{"compound": "monoclinic ordered Cs2Te0.5Se2.5", "space_group": "Cm, monoclinic", "method": "PET-OMAD-S+D3(BJ) (machine-learned potential)", "cell volume V [Å³]": 660.7, "number of atoms in the cell": 20}
{"compound": "orthorhombic LiBaMoN3", "space_group": "Cmcm, orthorhombic", "method": "DFT (r2SCAN)", "unit cell volume [Å³]": 334.3, "number of formula units Z": 4}
{"compound": "tetragonal TaNi", "space_group": "P4/nmm, tetragonal", "method": "MACE-MPA-0 (machine-learned potential)", "conventional cell volume (Z = 2) [Å³]": 58.10}
{"compound": "HfIrAuIn", "space_group": "F-43m", "method": "hybrid DFT (HSE06)", "cell volume V [Å³]": 289.0, "number of atoms in the cell": 16, "volume per atom [Å³]": 18.06}
{"compound": "monoclinic Nb5W", "space_group": "C2/m, monoclinic", "method": "DFT-PBEsol", "unit-cell volume [Å³]": 205.7, "number of atoms in the cell": 12}
{"compound": "rocksalt lead monoselenide", "space_group": "Fm-3m, cubic", "method": "PET-OMAD-S (machine-learned potential)", "unit-cell volume [Å³]": 227.5, "number of formula units Z": 4, "volume per atom [Å³]": 28.44}
{"compound": "trigonal Ga3Sc2AlPN5", "space_group": "P3, trigonal", "method": "MACE-MPA-0 (machine-learned potential)", "conventional cell volume (12 atoms) [Å³]": 162.6}
{"compound": "V3Si5C8", "space_group": "P3m1", "method": "MACE-MPA-0 (machine-learned potential)", "cell volume V [Å³]": 175.7, "number of formula units Z": 1, "volume per atom [Å³]": 10.98}
{"compound": "fluorite-type tin(IV) oxide", "space_group": "Fm-3m, cubic", "method": "DFT (LDA)", "unit cell volume [Å³]": 126.9, "number of atoms in the cell": 12, "volume per atom [Å³]": 10.58}
{"compound": "triclinic Na2CeNpCl8", "space_group": "P-1, triclinic", "method": "r2SCAN+U", "volume of the unit cell [Å³]": 355.7, "number of atoms in the cell": 12, "volume per atom [Å³]": 29.64}
{"compound": "hexagonal AuGaSSe", "space_group": "P6_3mc, hexagonal", "method": "rVV10", "conventional cell volume (Z = 2) [Å³]": 189.5, "volume per atom [Å³]": 23.69}
{"compound": "Sc2As", "space_group": "P4/nmm", "method": "DFT (LDA)", "unit-cell volume (6 atoms) [Å³]": 111.5, "volume per atom [Å³]": 18.58}
{"compound": "monoclinic C3H6NSb", "space_group": "C2/c, monoclinic", "method": "BEEF-vdW", "conventional cell volume [Å³]": 1193, "number of atoms in the cell": 88}
{"compound": "WTaSe3Te", "space_group": "P3m1", "method": "rev-vdW-DF2", "unit cell volume (Z = 1) [Å³]": 134.7}
{"compound": "orthorhombic Cu2MoSe4", "space_group": "Aem2, orthorhombic", "method": "r2SCAN+rVV10", "unit cell volume [Å³]": 618.9, "number of formula units Z": 4, "volume per atom [Å³]": 22.10}
{"compound": "tetragonal Pb3S2Se", "space_group": "P4/mmm, tetragonal", "method": "DFT-PBEsol", "unit cell volume [Å³]": 319.7, "number of atoms in the cell": 12}